Calculated properties

cubic perovskite rubidium calcium hydride; PBEsol+D3(BJ); hole effective mass (harmonic mean over directions) 1.126 mₑ
LaHgGe in C2/m, No. 12; DFT-r2SCAN; D(EF) 0.47 per eV per atom
Mg2RhPd2Zn5 in P4/mbm, No. 127; DFT-r2SCAN; bare plasma frequency ωpl 4.77 eV; RMS Fermi velocity 6.51 ×10⁵ m/s; ρλ 14.9 ×10⁻¹⁶ Ω m²; min. plasma freq. 4.17 eV; largest principal value of ωp 5.80 eV; product of resistivity and electron mean free path along the most favourable axis 11.1 ×10⁻¹⁶ Ω m²
ScRuIn in I4mm, No. 107; DFT-r2SCAN; B0 125 GPa
In2GeS4 in Pnma, No. 62, at 300 K; DFT-r2SCAN; median velocity of phonons carrying heat along the best-conducting direction 1.4 km/s; median lifetime of phonons carrying heat along the best-conducting direction 7.8 ps
C20H32O6 in C2; r2SCAN+rVV10; electron DOS effective mass 5.1 mₑ; effective density of states in the conduction band at room temperature 2.9e+20 cm⁻³; energy separation to the next conduction band 0.11 eV; valence-band hole effective mass 12 mₑ; hole density-of-states effective mass 10 mₑ; 300 K effective density of valence-band states NV 8.1e+20 cm⁻³
PdCu6 in R-3m, No. 166; DFT-r2SCAN; CIELAB lightness 85; a* value 0.00; CIE b* 5; C* 5
CsGdSeS in P6_3mc, No. 186; r2SCAN+rVV10; convex hull distance ΔE_hull 4 meV atom⁻¹; cohesive energy 4.78 eV atom⁻¹; density ρ 5.40 g/cm^3
GaP0.125Sb0.875/CdS0.625Se0.375 on InP(110); HSE06 + spin-orbit coupling (remark: this method failed a lab check: barrier for electrons); conduction band offset Ec(second layer) − Ec(first layer) -0.681 eV
ScRuPdGa in F-43m, No. 216, (100) facet, terminated by ScGa over RuPd; DFT-r2SCAN; work function Φ 3.29 eV
Cd2Ge2As3P in C2, No. 5, conduction electrons; r2SCAN + spin-orbit coupling (remark: The undoped crystal's own electrons and holes change the coefficient by 10 μV/K or more up to 10¹⁸ per cm³ at 900 K, and the second set's often at heavier doping and lower temperature too. Those values hang on the gap, and on giving electrons and holes the same relaxation time. r2SCAN usually makes a gap too narrow. HSE06 gives these bands a gap of 0.83 eV); maximum power factor per unit relaxation time (PF/τ) for Seebeck magnitudes ≥ 100 μV/K at 600 K 2.1 ×10¹⁰ W/(m K² s)
molybdenum dioxide (010)–ruthenium aluminide (110) interface; r2SCAN+rVV10 (remark: this method failed its lab check); work of separation (WoS) 1.92 J/m2; Wad (capped at 2γ_metal) 1.92 J/m2; contact angle θ 107 degrees
C24H30Cl2N6Pd in P-1; r2SCAN + spin-orbit coupling; valence-band spin-splitting energy 0.00 meV; spin-splitting coefficient αVB 0.00 eV Å; spin splitting of the conduction band 0.00 meV; spin-splitting coefficient α for conduction electrons 0.00 eV Å
LiBaInF6 in P-31c, No. 163; DFT-r2SCAN; EFG Vzz (Li) -0.051 ×10²¹ V/m²; asymmetry parameter η of the Li EFG tensor 0.00; Li quadrupolar coupling magnitude 0.049 MHz; highest ν_NQR(Li) 0.024 MHz; EFG Vzz (Ba) -6.84 ×10²¹ V/m²; asymmetry parameter η of the Ba EFG tensor 0.00
TaNiP in Pnma, No. 62, (010) facet, 3.6 Å film; HISS+SOC (remark: doubtful: it includes the strain energy of another functional's geometry); specific surface energy 2.35 J/m2
VHCl4 in C2/c, No. 15; r2SCAN+U+rVV10; average Bader volume of V 9.3 Å3; average Bader volume of H 2.7 Å3; average Bader volume of Cl 28.3 Å3
MgCu4Sb2 in P4_2/mnm, No. 136; DFT-r2SCAN; Cu-3d N(EF) per eV per Cu atom 0.081; Sb-5s N(EF) per eV per Sb atom 0.039; Sb-5p N(EF) per eV per Sb atom 0.32
CaMg3La2Pt4 in C222; N12; volume per atom 21.8 Å³ per atom
VMnCoGa in F-43m, No. 216; DFT-r2SCAN; G-modulus 88 GPa; tensile modulus 199 GPa
yttrium platinum antimonide (110) (F-43m) on lutetium niobate (110) (C2/c); r2SCAN+rVV10; work of interfacial separation 1.22 J/m2; minimum distance across the interface d_min 2.22 Å; dipole potential step across the interface 1.43 eV
Mg2InN in P6_3/mmc, No. 194; DFT-r2SCAN; volume per atom 18.0 Å³ per atom
La2Ni16Ga in R3m, (01-11) surface; DFT-r2SCAN; specific surface energy 1.89 J/m2
Li3Ga(BO3)2 in P-1, No. 2, at 600 K; DFT-r2SCAN; cubic anharmonic force as a percentage of the harmonic force at classical thermal displacements 22; percent of heat-carrying phonon scattering due to four-phonon processes 18; coherence contribution to lattice thermal conductivity in percent 27
SbOF in Pnma; r2SCAN+rVV10; Sb–O nearest-neighbor distance 2.00 Å; Sb–F nearest-neighbor distance 2.27 Å